When GeSiTi2 (No. 10) is calculated with r2SCAN meta-GGA, the conventional cell volume is 60.72 Å³, the number of formula units Z is 1 and the volume per atom is 15.18 Å³.
When Pt (No. 225) is calculated with PW91, the cell volume is 62.66 Å³, the number of atoms in the cell is 4 and the volume per atom is 15.66 Å³.
We ran r²SCAN+D3(BJ) on BiSb3Se4Te2 (No. 8) and found that its unit cell volume is 590.2 Å³ and its number of formula units Z is 2.
We ran DFT (PBEsol) on AlBeInSeTe3 (No. 1) and found that its cell volume V is 198.7 Å³ and its number of formula units Z is 1.